{"compound": "Ti2S3", "space_group": "P-31c, no. 163", "method": "r2SCAN meta-GGA", "elastic constant (C11) [GPa]": 165, "elastic constant (C12) [GPa]": 37.7, "elastic constant (C13) [GPa]": 52.8, "elastic constant (C33) [GPa]": 150, "elastic constant (C44) [GPa]": 70.3, "elastic constant (C15) [GPa]": 3.8}
{"compound": "ordered Hg0.5Cd0.5Te", "space_group": "Cm, no. 8", "method": "r2SCAN+rVV10 and r2SCAN", "elastic constant (C11) [GPa]": 68.3, "elastic constant (C12) [GPa]": 28.6, "elastic constant (C13) [GPa]": 32.7, "elastic constant (C22) [GPa]": 65.3, "elastic constant (C23) [GPa]": 35.9, "elastic constant (C33) [GPa]": 60.4}
{"compound": "MoMnFeAl", "space_group": "F-43m, no. 216", "method": "r2SCAN meta-GGA", "elastic constant (C11) [GPa]": 228, "elastic constant (C12) [GPa]": 111, "elastic constant (C44) [GPa]": 125}
{"compound": "Ba3LaTe4", "space_group": "Cmmm", "method": "r2SCAN+rVV10", "elastic constant (C11) [GPa]": 65.3, "elastic constant (C12) [GPa]": 9.8, "elastic constant (C13) [GPa]": 41.1, "elastic constant (C22) [GPa]": 96.4, "elastic constant (C23) [GPa]": 9.0, "elastic constant (C33) [GPa]": 64.9}
{"compound": "MnAlF5", "space_group": "Cmcm", "method": "r2SCAN+U", "elastic constant (C11) [GPa]": 228, "elastic constant (C12) [GPa]": 62.0, "elastic constant (C13) [GPa]": 58.4, "elastic constant (C22) [GPa]": 134, "elastic constant (C23) [GPa]": 80.6, "elastic constant (C33) [GPa]": 116}
{"compound": "G-La2Si2O7", "method": "r2SCAN meta-GGA", "elastic constant (C11) [GPa]": 131, "elastic constant (C12) [GPa]": 51.1, "elastic constant (C13) [GPa]": 50.7, "elastic constant (C22) [GPa]": 154, "elastic constant (C23) [GPa]": 76.4, "elastic constant (C33) [GPa]": 167}
{"compound": "Hf4BN2", "space_group": "Cmcm", "method": "r2SCAN meta-GGA", "elastic constant (C11) [GPa]": 383, "elastic constant (C12) [GPa]": 136, "elastic constant (C13) [GPa]": 131, "elastic constant (C22) [GPa]": 376, "elastic constant (C23) [GPa]": 144, "elastic constant (C33) [GPa]": 393}
{"compound": "Ti4TaCo5", "space_group": "P4/mmm", "method": "r2SCAN meta-GGA", "elastic constant (C11) [GPa]": 282, "elastic constant (C12) [GPa]": 108, "elastic constant (C13) [GPa]": 118, "elastic constant (C33) [GPa]": 278, "elastic constant (C44) [GPa]": 91.7, "elastic constant (C66) [GPa]": 88.2}